At the r2SCAN meta-GGA level, cubic Ca$_6$Si$_2$ON (Fm-3m, no. 225) shows a principal EFG component V$_{zz}$ at the N site of 0.00 ×10²¹ V/m². According to HSE06 hybrid DFT, TaAuAl (P-62m) has a calculated band gap of 0.0 eV. At the r2SCAN meta-GGA level, Sc4Zr2N3S3 (C2/c) shows a bare plasma frequency ω$_{pl}$ of 2.84 eV, a Fermi-surface rms average of v$_F$ of 4.09 ×10⁵ m/s, an interconnect figure of merit ρλ of 26.1 ×10⁻¹⁶ Ω m², a minimum plasma frequency of 1.16 eV, a highest plasma frequency ω$_p$ in any direction of 3.43 eV and a resistivity–mean free path product along the best axis of 18.4 ×10⁻¹⁶ Ω m². At the r2SCAN meta-GGA level, tetragonal magnesium iridium aluminum silicide (Mg$_2$Ir$_4$AlSi$_3$) (P-4m2, no. 115) shows a calculated band gap of 0.0 eV.